First-principles data

When Yb3As2 [R-3] is calculated with r²SCAN, the theoretical energy band gap is 0.00 eV.
When Ni3CuAl4 [Im-3m] is calculated with GGA-PBE, the theoretical energy band gap is 0.00 eV.